Calculated properties

- ZnCo<sub>2</sub>O<sub>4</sub> (zinc cobaltite) (Fd-3m), temperature: 300, mass of: Zn, mass: 24.3: Boltzmann equation in r2SCAN+U+rVV10, with Zn's mass set to 24.3 interband tunnelling share of the lattice thermal conductivity at 300 K (Boltzmann equation, r²SCAN+U, modified mass for one element) 1.00 %, four-phonon scattering fraction for heat-carrying phonons at 300 K (BTE, r2SCAN+U, one element's mass changed) 3.0 %, phonon mean free path at 50% cumulative lattice thermal conductivity at 300 K (BTE, r2SCAN+U, one element's mass changed) 302.2 nm, r²SCAN+U phonon BTE thermal conductivity in the a direction at 300 K with a modified mass for one atomic species 91.83 W m-1 K-1, b-axis lattice thermal conductivity κ<sub>l</sub> at T = 300 K from Boltzmann transport theory in r2SCAN+U, with one element assigned a different mass 91.83 W m-1 K-1, r²SCAN+U Boltzmann transport lattice thermal conductivity κ<sub>lat</sub> along c at 300 K with one element assigned a different mass 91.83 W m-1 K-1